DFT results

We ran r²SCAN on Cu4PbP10 (R3m) and found that its theoretical direct band gap with SOC is 1.10 eV.
In experiments on SnSe0.8Te0.2 (alloy, Pnma), the optical gap is 0.6 eV (298 K, Te content approximately 20%, near solubility limit). We ran r2SCAN+rVV10 on Sn5TeSe4 (I4) and found that its theoretical direct band gap with SOC is 0.31 eV.
When PdGa2I8 (C2/m) is calculated with r2SCAN+rVV10, the theoretical direct band gap with SOC is 1.32 eV.
When Rb3KTl2F6 (C2/m) is calculated with r²SCAN, the theoretical direct band gap with SOC is 4.09 eV.